- rhombohedral Mo₃V₂ [R3̄m, No. 166]: r2SCAN average QTAIM charge of V 0.67 e, average QTAIM charge of Mo -0.44 e
- hexagonal AuHf₄GeN₂ [P6̄m2, No. 187]: r2SCAN average QTAIM charge of Hf 1.69 e, average QTAIM charge of Au -1.53 e, average QTAIM charge of Ge -1.22 e, average QTAIM charge of N -2.01 e
- Ni2CuZn8 [C2/m]: r2SCAN average QTAIM charge of Ni -0.31 e, average QTAIM charge of Cu -0.22 e, average QTAIM charge of Zn 0.11 e
- La2PtGe3 [Fmmm]: r2SCAN average QTAIM charge of La 1.57 e, average QTAIM charge of Pt -1.36 e, average QTAIM charge of Ge -0.59 e
- trigonal NbTa₃C₂As₂ [P3m1, No. 156]: r2SCAN average QTAIM charge of Ta 1.62 e, average QTAIM charge of Nb 1.47 e, average QTAIM charge of C -1.97 e, average QTAIM charge of As -1.19 e
- cubic Ti₄Ag₃LaO₁₂ [Im3̄, No. 204]: r2SCAN average QTAIM charge of Ag 0.93 e, average QTAIM charge of La 2.15 e, average QTAIM charge of Ti 2.34 e, average QTAIM charge of O -1.19 e
- Ti6TaPt5 [P2/m]: r2SCAN average QTAIM charge of Ti 1.40 e, average QTAIM charge of Ta -0.16 e, average QTAIM charge of Pt -1.65 e
- orthorhombic NH₆O₂F [Pnma, No. 62]: r²SCAN+rVV10 average QTAIM charge of N -1.21 e, average QTAIM charge of H 0.56 e, average QTAIM charge of O -0.67 e, average QTAIM charge of F -0.80 e
- Bi2Mg4O9 [P-3c1]: r2SCAN average QTAIM charge of Bi 2.54 e, average QTAIM charge of Mg 1.76 e, average QTAIM charge of O -1.35 e
- orthorhombic AuHfB [Cmcm, No. 63]: r2SCAN average QTAIM charge of Hf 1.74 e, average QTAIM charge of Au -0.75 e, average QTAIM charge of B -0.99 e
- orthorhombic Ga₂Co₃Ge₂ [Immm, No. 71]: r2SCAN average QTAIM charge of Co -0.27 e, average QTAIM charge of Ga 0.40 e, average QTAIM charge of Ge 0.01 e
- triclinic Ba₇CrB₆O₁₈ [P1̄, No. 2]: r²SCAN+U average QTAIM charge of Ba 1.63 e, average QTAIM charge of Cr 2.13 e, average QTAIM charge of B 2.39 e, average QTAIM charge of O -1.55 e
- hexagonal Al₄SiC₄ [P6₃mc, No. 186]: r2SCAN average QTAIM charge of Al 2.38 e, average QTAIM charge of Si 2.75 e, average QTAIM charge of C -3.07 e
- monoclinic Be₂FrF₅ [C2, No. 5]: r2SCAN average QTAIM charge of Fr 0.96 e, average QTAIM charge of Be 1.79 e, average QTAIM charge of F -0.91 e
- BaAl3Ge2 [C2/m]: r2SCAN average QTAIM charge of Ba 1.27 e, average QTAIM charge of Al 1.00 e, average QTAIM charge of Ge -2.14 e
- monoclinic BeBaCl₄ [P2₁/m, No. 11]: r²SCAN+rVV10 average QTAIM charge of Ba 1.64 e, average QTAIM charge of Be 1.73 e, average QTAIM charge of Cl -0.84 e
- orthorhombic SnRh₅Mg₆ [Immm, No. 71]: r2SCAN average QTAIM charge of Mg 1.58 e, average QTAIM charge of Rh -1.76 e, average QTAIM charge of Sn -0.69 e
- trigonal NaKFrSb [P3̄m1, No. 164]: r²SCAN+rVV10 average QTAIM charge of Fr 0.60 e, average QTAIM charge of K 0.71 e, average QTAIM charge of Na 0.76 e, average QTAIM charge of Sb -2.06 e
- orthorhombic Ga₃AgY₂ [Fmmm, No. 69]: r2SCAN average QTAIM charge of Y 1.65 e, average QTAIM charge of Ag -0.98 e, average QTAIM charge of Ga -0.77 e
- CrPt9Ga2 [P4/mmm]: r2SCAN average QTAIM charge of Cr 1.21 e, average QTAIM charge of Pt -0.35 e, average QTAIM charge of Ga 0.99 e
- hexagonal InZn₃Pd₂ [P6/mmm, No. 191]: r2SCAN average QTAIM charge of Pd -0.60 e, average QTAIM charge of Zn 0.21 e, average QTAIM charge of In 0.56 e
- orthorhombic Ir₅MoHf₆ [Cmmm, No. 65]: r2SCAN average QTAIM charge of Hf 1.68 e, average QTAIM charge of Mo -0.76 e, average QTAIM charge of Ir -1.86 e
- monoclinic YBaF₅ [P2₁/m, No. 11]: r2SCAN average QTAIM charge of Ba 1.74 e, average QTAIM charge of Y 2.40 e, average QTAIM charge of F -0.83 e
- Bi2HgO4 [C2/m]: r²SCAN+rVV10 average QTAIM charge of Bi 1.89 e, average QTAIM charge of Hg 0.94 e, average QTAIM charge of O -1.18 e
- monoclinic Ga₂Zn₃Sr₂ [C2/m, No. 12]: r2SCAN average QTAIM charge of Sr 1.36 e, average QTAIM charge of Zn -0.43 e, average QTAIM charge of Ga -0.72 e
- monoclinic Ni₃YP₂ [C2/m, No. 12]: r2SCAN average QTAIM charge of Y 1.73 e, average QTAIM charge of Ni -0.03 e, average QTAIM charge of P -0.82 e
- orthorhombic CrRb₂O₄ [Pnma, No. 62]: r2SCAN average QTAIM charge of Rb 0.89 e, average QTAIM charge of Cr 2.15 e, average QTAIM charge of O -0.98 e
- Ba2CaCu2 [P4/mbm]: r2SCAN average QTAIM charge of Ba 0.94 e, average QTAIM charge of Ca 0.61 e, average QTAIM charge of Cu -1.25 e
- Tc2O3F2 [P-1]: r2SCAN average QTAIM charge of Tc 2.17 e, average QTAIM charge of O -0.99 e, average QTAIM charge of F -0.68 e
- inverse perovskite InSm₃N: r2SCAN average QTAIM charge of Sm 1.33 e, average QTAIM charge of In -2.04 e, average QTAIM charge of N -1.94 e
- tetragonal AuFrBr₂Cl [I4/mmm, No. 139]: r²SCAN+rVV10 average QTAIM charge of Fr 0.88 e, average QTAIM charge of Au 0.46 e, average QTAIM charge of Br -0.39 e, average QTAIM charge of Cl -0.55 e
- monoclinic Au₂Pd₈Ge [C2/m, No. 12]: r2SCAN average QTAIM charge of Pd -0.04 e, average QTAIM charge of Au -0.15 e, average QTAIM charge of Ge 0.61 e